1. Y3Ni2Ga7 (No. 65): r²SCAN phonon energy below which half of the resistivity at 77 K lies 11 meV
2. KCdP (P63/mmc): GAM volume 29 Å³ per atom
3. TiNb4Mo (F-43m), on the lattice of TiV4Mo: HSE Poisson's ratio (Hill average) 0.408, longitudinal speed of sound in a polycrystal 7.140 km/s, transverse speed of sound in a polycrystal 2.819 km/s, elastic Debye temperature 393.7 K
4. Cs2RbGe2Cl7 (No. 12): r2SCAN+rVV10 volume 32 Å³ per atom
5. uklonskovite (NaMg(SO4)F·2H2O), mobile electrons: HSE06 + SOC Seebeck coefficient at 300 K (doping 1e+18 per cm³) -409 μV/K, Seebeck coefficient at 300 K (doping 1e+19 per cm³) -218 μV/K, Seebeck coefficient at 300 K (doping 1e+20 per cm³) -71 μV/K
6. Zn3STe2 (No. 156): GGA-PBEsol formation energy -0.5 eV per atom
7. lithium niobate-type zinc metagermanate: HSE calculated least direct gap 3.71 eV, density 6.53 g/cm³
8. MnBC5O5Cl2 (Fdd2): r2SCAN+U+rVV10 formation energy -0.7 eV per atom
9. InGe2NbO8 (No. 119): r²SCAN (remark: signs depend on the cell's orientation) Pockels coefficient (r51) -4.22 pm/V, Pockels coefficient (r13) -0.81 pm/V
10. ordered GaAs0.75P0.25 (No. 215), point defect O(P), in the growth regime where the defect forms most readily: r2SCAN with HSE06 band edges formation energy with Fermi level at valence band top (charge +1) 1.49 eV, formation energy with Fermi level at valence band top (charge 0) 2.71 eV, formation energy with Fermi level at valence band top (charge -1) 3.52 eV, formation energy with Fermi level at valence band top (charge -2) 5.63 eV
11. Rb3Bi(PO4)2 (P-3m1): r²SCAN hole mass (in the ab plane) 1.8 m_e, hole mass (along c) 2.5 m_e
12. Hf2ZnN (No. 194), partner: MgO(001): r²SCAN work of adhesion to MgO(001) by r2SCAN 0.63 J/m², wetting ratio with MgO(001) by r2SCAN 0.18